Simulation summary

## fluorite-type barium fluoride, uniaxial strain ε = +2.4% along [001]
B3LYP results
theoretical energy gap: 9.02 eV
experiment: unstrained BaF2 (cubic fluorite, Fm-3m): band gap 11.0 eV

## Cu2ZnGeTe4 (Pmn21)
DFT-r2SCAN results
magnetic moment: 0.00 μ_B/atom

## L12 Rh$_3$Hf, -3.6% (001) biaxial strain
DFT-r2SCAN results
ρ$_{0λ}$ within the basal plane: 6.847 10⁻¹⁶ Ω m²
ρλ along the c-axis: 7.447 10⁻¹⁶ Ω m²
strain energy per atom: 48.63 meV atom⁻¹
average in-plane normal stress (+ tensile, − compressive): -15.09 GPa

## sphalerite-type cadmium telluride, uniaxial strain ε = +3% along [001]
DFT-PBE results
electron band mass: 0.05 m_e
experiment: unstrained CdTe (F-43m): electron mass 0.1 m_e (298 K)